Calculated properties

r2SCAN predicts that HfMgSc2 (space group R3m) has an energy above the hull (EAH) of 69 meV/atom, a cohesive energy (E_coh) of 3.99 eV per atom, a DOS at EF of 0.99 per eV per atom, a bare Sommerfeld coefficient of 9.32 mJ/(mol K²), a volumetric mass density of 5.11 g/cm³ and an E_form (SOC) of 0.043 eV per atom.